First-principles data

Al3GaO6 (space group R-3), (10-11) surface, outermost layer GaO, subsurface O
functional: r²SCAN
surface energy per unit area: 2.1 J m-2

B2Fe5Si (space group I4/mcm), (0 0 1) surface
functional: r²SCAN
surface energy per unit area: 2.3 J m-2

CuMg4O5 (space group I4/mmm), (0 0 1) surface
functional: r²SCAN
surface energy per unit area: 1.0 J m-2

Bi2Pd4Sr (space group P42/mnm), (1 0 0) surface, thickness t = 12.3 Å
functional: HSE06
remark: doubtful: it includes the strain energy of another functional's geometry
surface energy per unit area: 0.7 J m-2